Calculated properties

Au1 Ba1 in Pnma by r²SCAN → bare Drude plasma energy 2.89 eV, unscreened plasma energy (minimum over polarisation directions) 2.67 eV, energy of the lowest-lying plasmon 7.33 eV, plasmonic FOM (−Re ε/Im ε) at 633 nm 0.51, total solar absorptance of an opaque surface 47 %, visible light transmission (VLT) through a 10 nm film 55 %
Ba1 Mo3 Te3 in P6_3/m by r²SCAN+rVV10 → bare Drude plasma energy 2.43 eV, unscreened plasma energy (minimum over polarisation directions) 0.82 eV, energy of the lowest-lying plasmon 1.12 eV, width of the transparency window above the plasmon 0.00 eV, total solar absorptance of an opaque surface 61 %, visible light transmission (VLT) through a 10 nm film 32 %